Simulation summary

compound & symmetry & method & L* (CIELAB colour) & CIELAB a* & b* & CIE 1976 a,b chroma \\
\hline
Sc5Pt2As & I4/mcm, no. 140 & r²SCAN & 71 & 3 & 8 & 9 \\
LaCo2As2 & I4/mmm, no. 139 & r²SCAN & 71 & 1 & 0.00 & 1 \\
Sr2Rh2Zn15 & R-3m, no. 166 & r²SCAN & 84 & 1 & 2 & 3 \\
Mg3AgAu2 & P-3m1, no. 164 & r²SCAN & 94 & -1 & -1 & 1 \\
Zr3Ni & Cmcm, no. 63 & r²SCAN & 82 & -2 & 2 & 3 \\
Au2Bi3 & P2_1/m, no. 11 & r2SCAN+rVV10 & 86 & 1 & 2 & 3 \\
Y3Ag2Zn7 & R-3m, no. 166 & r²SCAN & 79 & 7 & 23 & 24 \\
Zr4Rh5Ir & C2/m, no. 12 & r²SCAN & 77 & 2 & 2 & 3 \\
ZrCoSn & P-62m, no. 189 & r²SCAN & 79 & 0.00 & 2 & 2 \\
W2BeB & Amm2, no. 38 & r²SCAN & 74 & 2 & -1 & 2 \\
VB & Pnma, no. 62 & r²SCAN & 77 & 1 & 1 & 2 \\
ZrNbTe3 & C2/m, no. 12 & r2SCAN+rVV10 & 72 & 0.00 & 0.00 & 0.00 \\